DFT results

Hf5MnZn4 (P4/mmm); PBEsol+SOC; plasma frequency along the a axis: 2.5 eV; plasma energy along the c axis: 1.0 eV
La7Ni16 (I-42m, No. 121); r2SCAN; plasma frequency along the a axis: 1.7 eV; plasma energy along the c axis: 1.9 eV
MgGa (I41/a, No. 88); r2SCAN; plasma frequency along the a axis: 5.4 eV; plasma energy along the c axis: 4.1 eV
ThCr2Si2-type SrCo2Si2; r2SCAN; unscreened plasma frequency: 3.7 eV; square root of the mean-square Fermi velocity: 0.53 ×10⁶ m/s; electron–phonon coupling-weighted log-average phonon energy ħω_log: 21 meV; λ-weighted rms phonon frequency √⟨ω²⟩: 28 meV; electron-phonon coupling constant λ times mean square phonon energy: 130 meV²; phonon energy at which the cumulative electron-phonon coupling λ(ω) reaches half its total: 21 meV
L10 TiGa; r2SCAN; unscreened plasma frequency: 5.1 eV; square root of the mean-square Fermi velocity: 0.50 ×10⁶ m/s; sum of the spin-up and spin-down DOS at the Fermi energy: 0.61 per eV per atom; electron-phonon coupling strength: 0.34; λtr: 0.36; λtr-weighted median phonon energy: 22 meV
SrLaAgSi3 (Fmmm, No. 69); r2SCAN; plasma frequency along the a axis: 3.1 eV; Drude plasma frequency along b: 2.1 eV; plasma energy along the c axis: 3.3 eV
ErNi4Cd (F-43m); r2SCAN; unscreened plasma frequency: 3.7 eV; square root of the mean-square Fermi velocity: 0.35 ×10⁶ m/s; sum of the spin-up and spin-down DOS at the Fermi energy: 0.62 per eV per atom; electron-phonon coupling strength: 0.14; λtr: 0.15; λtr-weighted median phonon energy: 18 meV
YAl2Ge2 (P-3m1, No. 164); r2SCAN; unscreened plasma frequency: 4.8 eV; square root of the mean-square Fermi velocity: 0.79 ×10⁶ m/s; sum of the spin-up and spin-down DOS at the Fermi energy: 0.29 per eV per atom; electron-phonon coupling strength: 0.32; λtr: 0.37; λtr-weighted median phonon energy: 16 meV
Sc2MgGe2 (P4/mbm); r2SCAN; unscreened plasma frequency: 2.8 eV; square root of the mean-square Fermi velocity: 0.45 ×10⁶ m/s; sum of the spin-up and spin-down DOS at the Fermi energy: 0.27 per eV per atom; electron-phonon coupling strength: 0.19; λtr: 0.21; λtr-weighted median phonon energy: 23 meV
cubic perovskite BaNbO3; r2SCAN; unscreened plasma frequency: 4.7 eV; square root of the mean-square Fermi velocity: 0.68 ×10⁶ m/s; sum of the spin-up and spin-down DOS at the Fermi energy: 0.25 per eV per atom; electron-phonon coupling strength: 0.20; λtr: 0.25; λtr-weighted median phonon energy: 48 meV
SrBi3 (Pm-3m, No. 221); PBEsol+SOC; unscreened plasma frequency: 5.2 eV; square root of the mean-square Fermi velocity: 0.78 ×10⁶ m/s; sum of the spin-up and spin-down DOS at the Fermi energy: 0.52 per eV per atom; electron-phonon coupling strength: 1.02; λtr: 1.05; λtr-weighted median phonon energy: 5.4 meV
Er3Ir3Ga8 (Immm, No. 71); r2SCAN; unscreened plasma frequency: 3.0 eV; square root of the mean-square Fermi velocity: 0.37 ×10⁶ m/s; electron–phonon coupling-weighted log-average phonon energy ħω_log: 13 meV; λ-weighted rms phonon frequency √⟨ω²⟩: 16 meV; electron-phonon coupling constant λ times mean square phonon energy: 120 meV²; phonon energy at which the cumulative electron-phonon coupling λ(ω) reaches half its total: 12 meV